Computed values

We ran PBEsol on TaSiCSn (space group P3m1) and found that its unit cell volume is 197.3 Å³ and its number of formula units Z is 3. When Cs₃NO₃I₂ (space group P321) is calculated with r2SCAN+rVV10, the cell volume is 287.8 Å³ and the number of atoms in the cell is 9. When Ni3Ge (space group P63/mmc) is calculated with r²SCAN, the unit-cell volume is 88.25 Å³, the number of formula units Z is 2 and the volume per atom is 11.03 Å³. We ran r²SCAN on TiHfSi (space group P4/nmm) and found that its cell volume (6 atoms) is 103.1 Å³. We ran MACE-MPA-0 (machine-learned potential) on TaTi₃Si₄ (space group Pmmm) and found that its cell volume is 118.7 Å³ and its number of atoms in the cell is 8. When HgAg₂GeS₄ (space group I-42m) is calculated with MACE-MPA-0 (machine-learned potential), the conventional cell volume (16 atoms) is 382.6 Å³ and the volume per atom is 23.92 Å³. When cubic diamond (carbon) is calculated with rSCAN, the volume of the unit cell (8 atoms) is 44.79 Å³ and the volume per atom is 5.599 Å³. We ran MACE-MPA-0 (machine-learned potential) on LaLi₂KI₆ (space group R3) and found that its unit cell volume (hexagonal axes, 30 atoms) is 1203 Å³. We ran r²SCAN on RhRu₄Ti₅ (space group P4/mmm) and found that its volume of the unit cell is 144.6 Å³, its number of formula units Z is 1 and its volume per atom is 14.46 Å³. We ran r²SCAN on IrMo₃Ti₄ (space group Pmmm) and found that its unit cell volume is 123.1 Å³ and its number of atoms in the cell is 8. When copper(II) sulfate (space group Cmcm) is calculated with SevenNet-0 (machine-learned potential), the unit-cell volume is 279.7 Å³, the number of atoms in the cell is 24 and the volume per atom is 11.65 Å³. When Pd₂PtFe (space group Fm-3m) is calculated with BLYP, the cell volume V is 256.0 Å³, the number of atoms in the cell is 16 and the volume per atom is 16.00 Å³.